Simulation summary

Calculations on NbF5 (space group #62) with r²SCAN+rVV10 shifted to the HSE06 gap yield a real part of the refractive index for E ∥ a at 589 nm of 1.55, a RI at 589 nm (along b) of 1.60 and a nc(589 nm) of 1.53.
With DFT-HSE06, we obtain for W2HfO8 (space group #164) a theoretical Eg^dir of 5.35 eV, a theoretical band-gap energy (incl. SOC) of 5.17 eV and a theoretical direct gap Eg,dir with spin-orbit coupling included of 5.17 eV.
Calculations on Ga4Co3Mn (space group #123) with DFT-r2SCAN (remark: doubtful: the cells may be in different spin or electronic states, so their differences needn't come from the stated change) yield an a-axis lattice constant of 2.851 Å, a theoretical density of 8.680 g/cm3, an avg. NN distance rNN of 2.492 Å, a shortest Ga–neighbor distance in the first coordination shell of 2.467 Å and a maximum distance from Ga to its first-shell neighbors of 2.851 Å.
Calculations on Na2LiZr3Rh3Sn3 (space group Imm2) with HISS (remark: doubtful) yield a me* of 1.43 m0.